Formula, Symmetry, Case, Method, Remark, Result
Na3Mn2BiO6, C2/m, at 5 GPa, PBEsol+U, -, largest spin moment on one atom 3.663 μB
V2In3O9, P21, -, r2SCAN meta-GGA, -, largest spin moment on one atom 0.990 μB
BeMnTe2, I-42d, -, TASK, not the ground state, largest spin moment on one atom 4.488 μB; hole mass (harmonic mean over directions) 0.330 m_e